DFT results

[PET-OMat-S (machine-learned potential)] Cu₄Ge₂S₂Te₃Se (P1, triclinic): volume of the unit cell (12 atoms) = 282.6 Å³, volume per atom = 23.55 Å³
[PBEsol] Al₂CuLiS₄ (I4̄, tetragonal): volume of the unit cell (Z = 2) = 301.2 Å³
[r²SCAN] Zr3Ru (I-42m): volume of the unit cell (Z = 8) = 657.6 Å³
[MACE-MPA-0+D3(BJ) (machine-learned potential)] Zn₇PbO₈ (P3m1, trigonal): volume of the unit cell (Z = 1) = 209.0 Å³, volume per atom = 13.06 Å³
[r²SCAN] NbInO₃ (P4mm, tetragonal) (remark: doubtful: it relaxed to a cell whose proportions differ from the given one's by over 8%): volume of the unit cell = 78.15 Å³, number of atoms in the cell = 5
[HSE06+D3] Mn4Nb2O9 (P-3c1) (remark: D3 may have made this false): volume of the unit cell (30 atoms) = 341.4 Å³
[SevenNet-l3i5 (machine-learned potential)] Ca3Y (P4/nmm): volume of the unit cell = 316.6 Å³, number of atoms in the cell = 8
[PET-OMAD-S (machine-learned potential)] cubic BAs (F-43m): volume of the unit cell = 109.1 Å³, number of atoms in the cell = 8